Calculated properties

compound  symmetry  system  method  remark  result
V<sub>2</sub>Pd<sub>6</sub>Pt  C2/m  -  r2SCAN  -  density of states at the Fermi level with spin-orbit coupling 0.88 per eV per atom
ordered In<sub>0.5</sub>Ga<sub>0.5</sub>AlO<sub>3</sub>  C2/c  -  HSE06  -  magnetic moment 0.00 μB per atom
Mg<sub>3</sub>AuAg<sub>2</sub>  P4/mmm  -  AM05  -  D(E) averaged from about 0.2 eV below to about 0.2 eV above E<sub>F</sub> 0.289 states/eV per atom
Fe<sub>3</sub>Ir<sub>8</sub>  C2/m  (113) surface plane, terminated by Fe<sub>3</sub>Ir<sub>8</sub> over Fe<sub>3</sub>Ir<sub>8</sub>  r2SCAN  -  mean of the two principal surface stresses (tension positive) 3.6 N/m
VFeRhGa  F-43m  -  r2SCAN  -  fractional change in magnetic moment per fractional change in volume 1.78; bulk modulus B 195 GPa
K2Pb2USe6  C2/m  -  HSE06  -  theoretical minimum vertical gap between the valence and conduction bands 1.78 eV; theoretical E<sub>gap</sub> with SO coupling 1.47 eV; theoretical smallest same-k valence-to-conduction gap with SOC 1.52 eV
Rb<sub>2</sub>SiF<sub>6</sub>  Fm-3m  n-type carriers  HSE06 + spin-orbit coupling  -  thermoelectric power at 900 K and a carrier density of 1e+18 cm⁻³ -556 uV/K; thermoelectric power at 900 K and a carrier density of 1e+19 cm⁻³ -358 uV/K; thermoelectric power at 900 K and a carrier density of 1e+20 cm⁻³ -173 uV/K
Ba<sub>2</sub>Cu<sub>2</sub>AmNbO<sub>8</sub>  P4/mmm  -  r2SCAN+U  -  cell volume per atom 13.4 Å³/atom
HfPd<sub>6</sub>Ge<sub>6</sub>  P6/mmm  -  MS0  doubtful: it includes the strain energy of another functional's geometry  formation energy -0.44 eV/atom
Cs2YbCl4  I4/mmm  -  LDA  4f levels left out  theoretical bandgap 5.08 eV
Ba<sub>3</sub>Ru<sub>2</sub>O<sub>7</sub>  I4/mmm  -  r2SCAN  -  L* 46; a* (CIELAB colour) -4; CIELAB b* -13; chroma (C*<sub>ab</sub>) 13
TaB<sub>2</sub>  I4<sub>1</sub>/amd  -  r2SCAN  -  ρλ along the worst axis 6.88 ×10⁻¹⁶ Ω m²
NbRu<sub>3</sub>  I4/mmm  (100) surface plane, 3.8 Å thick layer  HSE06  -  D(E) averaged from about 0.2 eV below to about 0.2 eV above E<sub>F</sub> 1.081 states/eV per atom
I4<sub>1</sub>/amd YVO<sub>4</sub>(100) grown on P-3m1 Ge<sub>2</sub>As<sub>2</sub>Te<sub>5</sub>(0001)  -  -  r2SCAN+rVV10 with HSE06 band edges  -  valence band offset (YVO<sub>4</sub> relative to Ge<sub>2</sub>As<sub>2</sub>Te<sub>5</sub>) -3.88 eV; conduction band offset (YVO<sub>4</sub> relative to Ge<sub>2</sub>As<sub>2</sub>Te<sub>5</sub>) 0.118 eV
YbBeF<sub>4</sub>  P2<sub>1</sub>/c  -  r2SCAN shifted to the HSE06 gap  -  long-wavelength index of refraction 1.51; high-frequency dielectric constant 2.29; index of refraction at 589 nm 1.53; long-wavelength birefringence 0.007; birefringence value (Δn) at λ = 589 nm 0.008; V<sub>d</sub> 43
Hf2NiGa3  Cm  -  r2SCAN  -  Hf 5d partial density of states at the Fermi level per eV per Hf atom 0.68; Ni 3d partial density of states at the Fermi level per eV per Ni atom 0.48; Ga 4s partial density of states at the Fermi level per eV per Ga atom 0.014; Ga 4p partial density of states at the Fermi level per eV per Ga atom 0.15
K<sub>2</sub>MnO<sub>4</sub>  Pnma  -  r2SCAN+U  -  magnetic moment 0.14 μB per atom
weberite-type Y<sub>3</sub>TaO<sub>7</sub>  C222<sub>1</sub>  F incorporated on the O sublattice, Wyckoff position 8c at (0.18, 0.37, 0.54), growth conditions giving the defect its lowest formation energy  r2SCAN with HSE06 band edges  -  formation energy with the Fermi level at midgap -0.70 eV
Rb<sub>2</sub>BaPa<sub>2</sub>S<sub>7</sub>  I4/mmm  -  r2SCAN+rVV10  -  density of states effective mass for electrons 3.4 m0; 300 K effective density of conduction-band states N<sub>C</sub> 1.5e+20 cm^-3; gap to the next-higher conduction band 0.00 eV; hole effective mass m<sub>p</sub>* 1.4 m0; effective hole mass for density of states calculations 2.9 m0; effective valence band density of states (300 K) 1.2e+20 cm^-3
ScAgCuAl  F-43m  -  HSEsol  without LO-TO splitting  highest optical phonon frequency at Γ 265 cm^-1
Y<sub>2</sub>Ru<sub>3</sub>Ir  R-3m  99Ru Mössbauer effect  r2SCAN  -  isomer shift at Ru nuclei with respect to a metallic Ru absorber 0.13 mm/s; Ru Mössbauer quadrupole coupling constant e²qQ -0.32 mm/s; electric field gradient (EFG) V<sub>zz</sub> at ruthenium nuclei -4.08 ×10²¹ V/m²; EFG asymmetry parameter η at the Ru site 0.28
Ag<sub>3</sub>PuCl<sub>2</sub>F<sub>6</sub>  C2/m  -  r2SCAN+U  -  magnitude of the Pu spin magnetic moment with spin-orbit coupling 2.64 μ_B; net spin magnetic moment including spin–orbit interaction 2.85 μB per formula unit
ordered K<sub>0.5</sub>Rb<sub>0.5</sub>BrF  Cmmm  superlattice with a 1 + 1 repeat  TM  doubtful: it includes the strain energy of another functional's geometry  formation energy -1.94 eV/atom
CaCu<sub>2</sub>O<sub>2</sub>  I4<sub>1</sub>/amd  n-type carriers  HSE06 + spin-orbit coupling  -  thermoelectric power at 300 K and a carrier density of 1e+18 cm⁻³ -333 uV/K; thermoelectric power at 300 K and a carrier density of 1e+19 cm⁻³ -153 uV/K; thermoelectric power at 300 K and a carrier density of 1e+20 cm⁻³ -45 uV/K